DFT results

Calculations on C$_8$H$_4$KNO$_2$ (space group P2$_1$/c, no. 14) with r2SCAN+rVV10 yield a band gap pressure coefficient of -78.9 meV/GPa, a computed band gap volume deformation potential of 1.19 eV, a computed volume deformation potential of the minimum direct band gap of 1.19 eV and a bulk modulus (K) of 15.0 GPa.
With r2SCAN+rVV10, we obtain for C₁₃H₉AgN₄O₃ (space group Cc, no. 9) a CBM effective mass of 1.40 mₑ.
Calculations on NpCuAs$_2$ (neptunium copper arsenide) (space group P4/nmm, no. 129) with r²SCAN yield a V$_{zz}$ at the Cu nucleus of 0.27 ×10²¹ V/m², an asymmetry parameter η of the Cu EFG tensor of 0.00, a magnitude of the Cu quadrupole coupling constant of 1.43 MHz and a max. NQR freq. (Cu) of 0.716 MHz.
Calculations on CaBi$_2$O$_4$ (calcium bismuth oxide) (space group C2/m, no. 12) with r2SCAN+rVV10 and r2SCAN yield a Fröhlich coupling constant α for electrons of 2.05, an electron-polaron binding energy E$_b$ of 111 meV, a polaronic electron mass of 0.77 mₑ, a Frohlich coupling strength for holes of 5.07, a polaron binding energy for holes of 288 meV and an effective longitudinal optical phonon frequency of 52 meV.
Calculations on intermetallic Ba$_5$Pd$_2$Au$_5$ (space group C2/m, no. 12) with r²SCAN yield a closest Pd–Au contact distance of 2.76 Å, a smallest gold–gold separation d$_{min}$ of 2.94 Å, a closest Ba–Au contact distance of 3.25 Å and a closest Ba–Pd contact distance of 3.32 Å.
Calculations on Sc2Mg2InGa (space group P-6m2) with r²SCAN yield a CIELAB lightness L* of 72, an a* value of 8, a colour coordinate b* of 2 and a chroma C* of 8.
Calculations on Mg$_5$Ni$_3$O$_8$ (magnesium nickel oxide) (space group R-3m, no. 166) (temp. 600 K) with r2SCAN+U yield a κ$_L$ of 11 W m⁻¹ K⁻¹, a lattice contribution to thermal conductivity in the isotopically pure limit of 11 W m⁻¹ K⁻¹, a κ$_L$ at 100 nm grain size of 7.7 W m⁻¹ K⁻¹, a lattice thermal diffusivity of 2.6 mm²/s, a volumetric specific heat at constant volume of 4.18 MJ/(m³ K) and a specific-heat-weighted anharmonic phonon linewidth in percent of frequency of 2.5.
With r2SCAN+rVV10, we obtain for CaSb$_3$ (calcium antimonide) (space group P-1, no. 2) a shear modulus of elasticity of 23.6 GPa, a Young's modulus of 58.4 GPa, a negative ratio of transverse to axial strain of 0.24, a density of 5.65 g cm⁻³, a bulk modulus (K) of 36.8 GPa and a universal elastic anisotropy index of 1.2.
Calculations on intermetallic Ti$_5$Nb$_2$Pt (space group I4/mmm, no. 139) with r²SCAN yield a V$_{zz}$ at the Nb nucleus of 6.39 ×10²¹ V/m², an asymmetry parameter η of the Nb EFG tensor of 0.05, a magnitude of the Nb quadrupole coupling constant of 49.5 MHz and a max. NQR freq. (Nb) of 8.24 MHz.
With r²SCAN, we obtain for intermetallic Zr$_2$RhPd (space group Amm2, no. 38) a reflectance at 450 nm of 50 %, a reflectance at 550 nm of 49 %, a reflectance at 633 nm of 56 % and a reflectance at 650 nm of 57 %.
With r2SCAN+rVV10, we obtain for C$_{15}$H$_{17}$NO$_3$ (space group P2$_1$, no. 4) an E$_{hull}$ of 255 meV per atom, a crystal binding energy relative to isolated atoms of 4.81 eV/atom and a density of 1.42 g cm⁻³.
Calculations on SrEuHf$_2$O$_6$ (strontium europium hafnium oxide) (space group Cmmm, no. 65) with r2SCAN+U yield a mean Eu spin moment together with the spin it induces in its surroundings of 6.99 Bohr magnetons.
With HSE, we obtain for Na3LiCd2Ge2Se8 (space group P-4) a computed bandgap of 2.61 eV.
With r2SCAN+rVV10, we obtain for Ba2CaGaTe5 (space group Cmc21) a magnetic moment per atom of 0.00 μ_B/atom.
Calculations on Ba$_4$La$_3$YTe$_8$ (barium lanthanum yttrium telluride) (space group R-3m, no. 166) with HSE yield a computed bandgap of 0.00 eV.
With r²SCAN, we obtain for Zr6Al2S (space group P21/c) an enthalpy of formation of -0.59 eV/atom.
Calculations on the (100) intermetallic TiNb$_5$Ir$_2$ surface (space group P-4m2, no. 115) (outermost layer TiNbIr, subsurface Nb) with r²SCAN yield a vacuum work function of 4.34 eV.
Calculations on Pb$_8$SSe$_3$Te$_4$ (space group R-3m, no. 166) with GGA-PBEsol yield a hole conductivity effective mass (directional harmonic mean) of 0.099 mₑ, a shear modulus (VRH average) of 28.52 GPa, a Young's modulus (Voigt–Reuss–Hill average) of 71.84 GPa, an elastic stiffness constant C$_{11}$ of 86.53 GPa and an elastic stiffness constant C$_{12}$ of 24.77 GPa.
Calculations on hematite (Fe$_2$O$_3$) with PBE+U yield an enthalpy of formation of -1.65 eV/atom. In the lab, it shows a formation enthalpy of -824.2 kJ/mol.
With r2SCAN with HSE06 band edges, we obtain for a titanium vacancy in Pb$_2$ZrTiO$_6$ (lead zirconium titanium oxide) (space group P4mm, no. 99) (growth conditions giving the lowest defect formation energy) (remark: further charges may be stable) a defect formation energy at mid-gap of 1.47 eV.
With HSE, we obtain for PtZrSe$_3$Te (space group Pm, no. 6) (+1.5% uniaxial deformation along [001], cell otherwise fixed) (remark: doubtful) a computed smallest direct gap of 0.362 eV.
With r²SCAN, we obtain for the (011) surface plane of Ta$_2$N$_3$ (tantalum nitride) (space group Cmcm, no. 63) a surface energy γ of 1.51 J/m².
Calculations on Cu$_{11}$P$_3$ (copper phosphide) (space group Amm2, no. 38) with r²SCAN yield a width of the photon-energy range with hyperbolic dispersion of 0.00 eV and an average interband ε₂ between 800 and 2500 nm of 42.
Calculations on MgCr$_3$(SO$_4$)$_6$ (space group R3, no. 146) with HSE yield a computed smallest valence-to-conduction band separation at the same k-point of 1.10 eV.
Calculations on the (110) Cu$_3$GeO$_4$ surface (space group Pmn2$_1$, no. 31) (t$_{film}$ = 8.3 Å) with HSE12 (remark: doubtful) yield a computed bandgap of 0.73 eV.
With r²SCAN, we obtain for Pt in place of Ni at the interface of NiSi(001) on Si(001) (1.12×10¹⁴ per cm²) (remark: the contact is strongly strained; an idealized interface; this method failed its lab check) an energy of segregation to the interface from within NiSi of -0.27 eV.
Calculations on Ba2NiAuN (space group P4/mmm) with r²SCAN yield a closest Ni–N contact distance of 1.78 Å, a closest Ba–N contact distance of 2.88 Å and a closest Ba–Au contact distance of 3.39 Å.
With HSE06+D3, we obtain for CS$_{14}$ (space group R-3m, no. 166) (at 1 gigapascals) (remark: without LO-TO splitting) a top zone-centre optical mode of 1566 cm^-1.
Calculations on the (111) surface plane of CdO (cadmium oxide) (space group Pm-3n, no. 223) (t$_{film}$ = 7.2 Å) with HSE yield a surface electron affinity χ of 4.31 eV.
Calculations on SrSb$_2$Te$_2$Se$_8$ (space group C222$_1$, no. 20) (spin polarization neglected) with r²SCAN yield a computed bandgap of 0.85 eV.
With GGA-PBEsol, we obtain for Ti3Al2 (space group R-3m) a minimum optical phonon frequency ω$_{min}$ at the Γ point (imaginary modes negative) of 165.7 cm^-1.
Calculations on NaYMg₂Cd₄Te₈ (space group P3̄m1, no. 164) with HSE yield a computed smallest valence-to-conduction band separation at the same k-point of 1.95 eV.